Computed values

interface of Hg₀.₀₆₂₅Cd₀.₉₃₇₅S with Zn₀.₅₆₂₅Cd₀.₄₃₇₅Se grown on InP(001) / HSE06 + spin-orbit coupling / conduction band offset of the second layer with respect to the first layer: 0.343 eV / valence band offset of the first layer with respect to the second layer: -0.527 eV / calculated E_g(first layer): 1.961 eV / calculated E_g(second layer): 1.776 eV
interface of Sr₀.₅Ca₀.₅ZrO₃ with PbTiO₃ grown on KTaO₃(001) / a dielectric-dependent hybrid + spin-orbit coupling (remark: this method failed a lab check: barrier for electrons) / conduction band offset of the second layer with respect to the first layer: -1.98 eV
interface of In₀.₂₅Ga₀.₇₅As with Al₀.₈₇₅Ga₀.₁₂₅As grown on GaAs(001) / HSE06 + spin-orbit coupling / conduction band offset of the second layer with respect to the first layer: 0.412 eV / valence band offset of the first layer with respect to the second layer: 0.603 eV / calculated E_g(first layer): 0.950 eV / calculated E_g(second layer): 1.96 eV
interface of AlAs with Al₀.₀₆₂₅Ga₀.₉₃₇₅As grown on GaAs(001) / HSE06 + spin-orbit coupling / conduction band offset of the second layer with respect to the first layer: -0.048 eV / valence band offset of the first layer with respect to the second layer: -0.550 eV / calculated E_g(first layer): 1.971 eV / calculated E_g(second layer): 1.373 eV
interface of In₀.₀₆₂₅Al₀.₉₃₇₅As₀.₄₃₇₅Sb₀.₅₆₂₅ with CdSe grown on CdSe(110) / HSE06 + spin-orbit coupling (remark: this method failed a lab check: barrier for electrons) / conduction band offset of the second layer with respect to the first layer: -1.118 eV
interface of Ge with Si₀.₁₈₇₅Ge₀.₈₁₂₅ grown on Si₀.₇₅Ge₀.₂₅(110) / HSE06 + spin-orbit coupling / conduction band offset of the second layer with respect to the first layer: -0.0361 eV / valence band offset of the first layer with respect to the second layer: 0.205 eV / calculated E_g(first layer): 0.432 eV / calculated E_g(second layer): 0.601 eV
interface of AlN with Al₀.₅Ga₀.₅N grown on AlN(0001) / HSE06 + spin-orbit coupling / conduction band offset of the second layer with respect to the first layer: -0.822 eV / calculated E_g(first layer): 5.64 eV / calculated E_g(second layer): 4.37 eV
InP/In0.875Al0.125As on InP(110) / HSE06 + spin-orbit coupling / conduction band offset of the second layer with respect to the first layer: -0.224 eV / valence band offset of the first layer with respect to the second layer: -0.536 eV / calculated E_g(first layer): 1.38 eV / calculated E_g(second layer): 0.625 eV
interface of Si₀.₂₅Ge₀.₆₈₇₅Sn₀.₀₆₂₅ with Ge grown on Ge(110) / HSE06 + spin-orbit coupling / conduction band offset of the second layer with respect to the first layer: -0.0278 eV / valence band offset of the first layer with respect to the second layer: -0.0898 eV / calculated E_g(first layer): 0.834 eV / calculated E_g(second layer): 0.716 eV
interface of β-Ga₂O₃ with β-Al₁.₅Ga₀.₅O₃ grown on β-Al₀.₇₅Ga₁.₂₅O₃(2̄01) / a dielectric-dependent hybrid + spin-orbit coupling / conduction band offset of the second layer with respect to the first layer: 1.25 eV / calculated E_g(first layer): 5.21 eV / calculated E_g(second layer): 6.86 eV
interface of β-Al₁.₅Ga₀.₅O₃ with β-AlIn₀.₂₅Ga₀.₇₅O₃ grown on β-Al₀.₇₅Ga₁.₂₅O₃(001) / a dielectric-dependent hybrid + spin-orbit coupling / conduction band offset of the second layer with respect to the first layer: -0.819 eV / calculated E_g(first layer): 6.831 eV / calculated E_g(second layer): 5.818 eV
interface of In₀.₁₂₅Al₀.₃₁₂₅Ga₀.₅₆₂₅P with AlP grown on AlP(001) / HSE06 + spin-orbit coupling / conduction band offset of the second layer with respect to the first layer: -0.378 eV / valence band offset of the first layer with respect to the second layer: 0.489 eV / calculated E_g(first layer): 2.138 eV / calculated E_g(second layer): 2.250 eV
PbSnO3/LaScO3 on NdScO3(001) / a dielectric-dependent hybrid + spin-orbit coupling (remark: this method failed a lab check: barrier for electrons) / conduction band offset of the second layer with respect to the first layer: 2.474 eV
interface of KTaO₃ with SrHf₀.₇₅Ti₀.₂₅O₃ grown on KTaO₃(001) / a dielectric-dependent hybrid + spin-orbit coupling (remark: this method failed a lab check: barrier for electrons) / conduction band offset of the second layer with respect to the first layer: 1.17 eV
interface of Al₀.₃₇₅Ga₀.₆₂₅As with Al₀.₉₃₇₅Ga₀.₀₆₂₅As grown on GaAs(001) / HSE06 + spin-orbit coupling / conduction band offset of the second layer with respect to the first layer: -0.176 eV / valence band offset of the first layer with respect to the second layer: 0.331 eV / calculated E_g(first layer): 1.81 eV / calculated E_g(second layer): 1.97 eV
CdS/Hg0.25Mg0.75S on InP(001) / HSE06 + spin-orbit coupling / conduction band offset of the second layer with respect to the first layer: 0.462 eV / valence band offset of the first layer with respect to the second layer: 0.201 eV / calculated E_g(first layer): 2.092 eV / calculated E_g(second layer): 2.755 eV